Computed values

We ran r2SCAN+rVV10 on AuInS2 (I-42m) and found that its atomic volume is 25 Å3/atom.
When C14H4Cl2N2O6 (P2_1/c) is calculated with r2SCAN+rVV10, the atomic volume is 11 Å3/atom.
When MgZr2Ag (P4mm) is calculated with DFT-r2SCAN, the atomic volume is 21 Å3/atom.
We ran DFT-PBEsol on Cu8Si (I4/mmm) and found that its atomic volume is 11 Å3/atom.
When cadmium germanium nitride (R3m) is calculated with vdW-DF2, the atomic volume is 15 Å3/atom.
When Pb3Nb2O8 (R-3m) is calculated with MACE-MPA-0 (machine-learned potential), the atomic volume is 17 Å3/atom.
We ran DFT-r2SCAN on GaAlTe3 (Cc) and found that its atomic volume is 33 Å3/atom.
When PaBe13 (Fm-3c) is calculated with DFT-r2SCAN, the atomic volume is 9 Å3/atom.